Cu3FeS4 (I-42m) by PBEsol+DMFT → γel 32.208 mJ/(mol K²)
tribarium diantimonide (Ba3Sb2) (P-3m1) by r²SCAN+rVV10 → S_vib(50 K) 59.0 J/(mol K), S_vib(100 K) 128.0 J/(mol K), S_vib(200 K) 209.0 J/(mol K), S_vib(298 K) 258.0 J/(mol K), S_vib(600 K) 344.5 J/(mol K), S_vib(1000 K) 408.0 J/(mol K)
HfTaB4 (P6/mmm) by r2SCAN → frequency of the lowest Γ-point optical mode (negative values denote imaginary frequencies) 143.0 cm-1, mean linear expansion coefficient α at 300 K 5.338 ppm/°C, Grüneisen coefficient at a temperature of 300 K 1.609, heat capacity at constant pressure (300 K) 98.70 J/(mol K), entropy at 298.15 K 88.08 J/(mol K)
Zr2Co2Ga (C2/m) by PBEsol+DMFT → γel 13.275 mJ/(mol K²)
lutetium oxyfluoride (LuOF) (P21/c), element: F by r²SCAN+rVV10, harmonic → upper-to-lower edge frequency ratio of the lowest phonon band gap (r2SCAN, 1 if no gap) 1.08, DFT-r2SCAN zero point energy 55.1 meV per atom, S_vib(298 K, r2SCAN) 69.3 J/(mol K), r2SCAN F-projected mean phonon frequency ⟨ω⟩ 274 cm-1, mean force constant of F (r2SCAN) 99 N/m, single-axis r.m.s. atomic displacement √⟨u²⟩ of F at T = 0 K (r2SCAN meta-GGA) 0.0639 Å
Nd6Mg23C (Fm-3m) by r2SCAN → energy above the hull (EAH) 0.0 meV per atom, N(EF) 0.63 per eV per atom, Sommerfeld constant without mass enhancement 44.7 mJ/(mol K²), crystal density 3.21 g/cm^3
NiCo8S8 pentlandite by r2SCAN → energy above the hull (EAH) 65 meV per atom, atomisation energy per atom 4.31 eV per atom, N(EF) 0.40 per eV per atom, Sommerfeld constant without mass enhancement 16.0 mJ/(mol K²), crystal density 5.53 g/cm^3
Sc2TiPd3 (P2/m) by PBEsol+DMFT → γel 14.592 mJ/(mol K²)
Rh7IrAl8 (P4/mmm) by r²SCAN, harmonic → upper-to-lower edge frequency ratio of the lowest phonon band gap (r2SCAN, 1 if no gap) 1.17, DFT-r2SCAN zero point energy 44.2 meV per atom, S_vib(298 K, r2SCAN) 398 J/(mol K)
Hf2VSe4Te2 (C2/m) by PBEsol+DMFT → γel 71.964 mJ/(mol K²)
Pd7Cu (Fm-3m) by r2SCAN → S_vib(50 K) 28.0 J/(mol K), S_vib(100 K) 100.0 J/(mol K), S_vib(200 K) 213.6 J/(mol K), S_vib(298 K) 288.0 J/(mol K), S_vib(600 K) 424.0 J/(mol K), S_vib(1000 K) 525.6 J/(mol K)
K3VBr6 (R-3c) by r²SCAN+U+rVV10 → molar heat capacity at constant volume at 50 K 126 J/(mol K), molar heat capacity at constant volume at 100 K 198 J/(mol K), molar heat capacity at constant volume at 200 K 234 J/(mol K), molar heat capacity at constant volume at 298 K 242 J/(mol K), molar heat capacity at constant volume at 600 K 248 J/(mol K), molar heat capacity at constant volume at 1000 K 249 J/(mol K)